Calculated properties

formula; space group; functional; Λ at κ_cum/κL = 0.5 (r2SCAN phonon BTE, 300 K) [nm]; four-phonon scattering rate of heat-carrying phonons normalized to their total rate at 300 K (Boltzmann equation, r2SCAN functional) [%]
rhombohedral LiLa₂FeO₆; #148; r²SCAN; 3.2; 15.0